Calculated properties

Calculations on Hg$_{2}$CuBS$_{4}$ (I$\bar{4}$, #82) (uniaxial strain ∥ [100]: +0.75%) with HSE06 hybrid DFT yield a theoretical smallest direct gap of 1.294 eV, an energy relative to the unstrained cell of 0.214 meV/atom and a uniaxial stress, positive in tension of 0.472 GPa.